First-principles data

Task: estimate the DFT (PBEsol) result for double perovskite Ba<sub>2</sub>CaMoO<sub>6</sub>.
Answer: unit cell volume 581.0 Å³ and number of atoms in the cell 40

Task: estimate the HSE06 hybrid DFT result for Cs<sub>2</sub>LiAgBrCl<sub>3</sub> [Pmm2].
Answer: volume of the conventional unit cell 258.4 Å³ and number of formula units Z 1

Q: What does r2SCAN meta-GGA give for TiReP [P-62m]?
A: The conventional cell volume (Z = 3) is 124.2 Å³ and the volume per atom is 13.80 Å³.

Task: estimate the DFT-LDA result for LiBiSe<sub>2</sub> [P4mm].
Answer: cell volume 94.14 Å³ and number of atoms in the cell 4